Calculated properties

## Nb₂VRu₉ (P4/mmm)
r²SCAN results
4d orbital population per Nb atom (occupied states): 4.1
occupied Nb 4d band centre relative to EF: -2.86 eV
3d orbital population per V atom (occupied states): 3.8
occupied V 3d band centre relative to EF: -2.07 eV
4d orbital population per Ru atom (occupied states): 7.2
occupied Ru 4d band centre relative to EF: -2.74 eV

## Ge₅SeS₄ (C2/m), p-type conduction
r2SCAN with spin–orbit coupling results
remark: The undoped crystal's own electrons and holes change the coefficient by 10 μV/K or more up to 10¹⁸ per cm³ at 300 K, up to 10¹⁹ at 600 K and up to 10¹⁹ at 900 K, and the second set's often at heavier doping and lower temperature too. Those values hang on the gap, and on giving electrons and holes the same relaxation time. r2SCAN usually makes a gap too narrow. HSE06 gives these bands a gap of 0.14 eV
(PF/τ)_max (300 K): 4.8 ×10¹⁰ W/(m K² s)
(PF/τ)_max (600 K): 26 ×10¹⁰ W/(m K² s)
(PF/τ)_max (900 K): 68 ×10¹⁰ W/(m K² s)

## YCo₃O₆ (Cmcm), temperature: 300
HSE06 results
κL,c (300 K, BTE, HSE06): 19.47 W/(m K)

## TiZnAl (P-6m2), at the lattice parameters of TiZnGa
HSEsol results
minimum optical phonon frequency ω_min at the Γ point (imaginary modes negative): 104.5 1/cm

## K₃Mg(CO₃)(PO₄) (Pmmn)
r²SCAN results
remark: has imaginary modes
largest imaginary phonon frequency: -18 1/cm
maximum phonon wavenumber: 1569 1/cm
frequency of the uppermost LO branch as q → 0: 1569 1/cm

## ReNClF₅ (P2₁/m)
HSE06 results
computed lowest direct bandgap: 3.16 eV
computed band gap including spin-orbit coupling: 3.10 eV
computed smallest same-k valence-to-conduction gap with SOC: 3.10 eV

## Ta₂Ge (I4/mcm)
PBEsol with spin–orbit coupling results
free-carrier plasma frequency: 2.6 eV
root mean square electron velocity on the Fermi surface: 0.28 ×10⁶ m/s
N(EF) for both spins: 0.52 per eV per atom
electron–phonon mass-enhancement parameter λ: 0.47
electron–phonon transport coupling constant λtr: 0.50
median phonon energy weighted by α_tr²F(ω)/ω: 13 meV

## Na5V3F14 (Cccm)
HSE06 results
computed lowest direct bandgap: 3.62 eV

## Cs₂Hg₃S₄ (Ibam)
r2SCAN+rVV10 results
Vzz at the Cs nucleus: 5.98 ×10²¹ V/m²
Cs quadrupolar asymmetry parameter ηQ: 0.32
Cs quadrupolar coupling constant CQ (absolute value): 0.496 MHz
highest nuclear quadrupole resonance frequency of cesium: 0.105 MHz
Vzz at the S nucleus: -11.6 ×10²¹ V/m²
S quadrupolar asymmetry parameter ηQ: 0.81

## KNa2AcBr6 (R3)
r2SCAN+rVV10 results
occupied Br 4p band center relative to the valence band maximum: -0.78 eV

## AlGeSe (R-3m), at 300 kelvin
r2SCAN+rVV10 results
intragranular κ_lat along the a axis (grain size 100 nm): 14 W/(m K)
lattice contribution to the thermal conductivity along b within one grain of size 100 nm: 14 W/(m K)
grain-interior phonon thermal conductivity parallel to c at 100 nm grain size: 0.88 W/(m K)

## AsSeS (C2/m)
HSE06 results
computed lowest direct bandgap: 1.06 eV

## CsZnP3O9 (R3)
r²SCAN results
mean atoms-in-molecules (AIM) charge on Cs: 0.93 e
mean atoms-in-molecules (AIM) charge on Zn: 1.50 e
mean atoms-in-molecules (AIM) charge on P: 3.86 e
mean atoms-in-molecules (AIM) charge on O: -1.56 e

## Ba2CaAu (Amm2)
HSE06 results
computed band gap Eg: 0.0 eV

## (131) ZrTi₅N₆ surface (C2/m)
the study of adsorption in BEEF-vdW (on RPBE's structures) results
σ_BEEF-vdW(ΔE_ads(O)): 0.38 eV

## Fe2P2O7 (P21/c), at 300 K
r2SCAN+U results
isochoric volumetric heat capacity: 2.49 MJ/(m³ K)